compound & symmetry & method & result \\
\hline
K$_{2}$Ni(CO$_{3}$)$_{2}$ & C2/m & DFT (r2SCAN) & unit cell volume (22 atoms) 259.6 Å³ \\
YPd$_{4}$Si$_{2}$ & P4$_{2}$/mnm & DFT (r2SCAN) & cell volume 227.4 Å³; number of atoms in the cell 14 \\